1. Bi2Si3O9 [P63/m]: DFT-r2SCAN mean longitudinal polar phonon 60 meV
2. cubic perovskite lanthanum aluminum oxide: DFT-r2SCAN mean longitudinal polar phonon 68 meV
3. monoclinic Al₇BN₈ [Cm, no. 8]: DFT-r2SCAN mean longitudinal polar phonon 108 meV
4. triclinic Ba₂V₂O₇ (barium divanadate) [P1̄, no. 2]: DFT-r2SCAN mean longitudinal polar phonon 39 meV
5. Sr3Mo2N6 [Imm2]: DFT-r2SCAN mean longitudinal polar phonon 61 meV
6. tetragonal ZnAu₂O₄ [I4₁/amd, no. 141]: DFT-r2SCAN mean longitudinal polar phonon 51 meV
7. YAgTeS [R-3m]: r²SCAN+rVV10 and r²SCAN mean longitudinal polar phonon 25 meV
8. CdInSbTe [R3m]: r²SCAN+rVV10 and r²SCAN mean longitudinal polar phonon 21 meV